r2SCAN+rVV10 predicts that CrCu₄Se₅ (space group P2/m, #10) has a cell volume (40 atoms) of 771.6 Å³.
DFT (PBEsol) predicts that ordered Ge₀.₅Si₀.₅C (space group Pmm2, #25) has a cell volume (4 atoms) of 46.28 Å³.
r2SCAN meta-GGA gives HfTi4N5 (space group C2/m) a cell volume of 199.6 Å³ and a number of formula units Z of 2.
DFT (PBEsol) predicts that Gd₂SeO (space group R3̄m, #166) has a cell volume (hexagonal axes) of 223.7 Å³ and a number of atoms in the cell of 12.
r2SCAN meta-GGA predicts that lanthanum tungsten nitride (LaWN₃) (space group R3c, #161) has a cell volume (hexagonal axes) of 389.1 Å³ and a number of atoms in the cell of 30.
DFT (PBEsol) predicts that SnAg₃ (space group Fm3̄m, #225) has a cell volume of 293.4 Å³ and a number of formula units Z of 4.
HSE06 hybrid DFT predicts that TaGe (space group Fdd2, #43) has a cell volume (Z = 8) of 283.7 Å³.
MACE-MPA-0 (machine-learned potential) gives Ti₂Nb₂CN₃ (space group I4/mmm, #139) a cell volume (16 atoms) of 164.4 Å³.
PET-OMat-S (machine-learned potential) predicts that WMoIrRh (space group Pmmm) has a cell volume of 59.80 Å³ and a number of formula units Z of 1.
DFT (PBEsol) gives Hf₂PbBaO₆ (space group Amm2, #38) a cell volume (Z = 2) of 283.1 Å³.
r2SCAN meta-GGA gives Nb₇Ti₄Zn₄Pb₁₆SbO₄₈ (space group Cm, #8) a cell volume (Z = 2) of 2158 Å³.
MACE-MPA-0 (machine-learned potential) predicts that SnAlS₂ (space group I4/mcm, #140) has a cell volume of 381.9 Å³ and a number of formula units Z of 4.
r2SCAN+rVV10 gives InCoGaF6 (space group C2) a cell volume of 280.6 Å³, a number of formula units Z of 2 and a volume per atom of 15.59 Å³.
DFT-LDA predicts that Al₂PAs (space group P4̄m2, #115) has a cell volume of 84.51 Å³, a number of formula units Z of 1 and a volume per atom of 21.13 Å³.
DFT (PBEsol) gives RuSb (space group Pnma, #62) a cell volume of 145.1 Å³ and a number of formula units Z of 4.
r2SCAN+rVV10 predicts that ScCsS₂ (space group R3̄m, #166) has a cell volume (hexagonal axes) of 306.0 Å³ and a number of atoms in the cell of 12.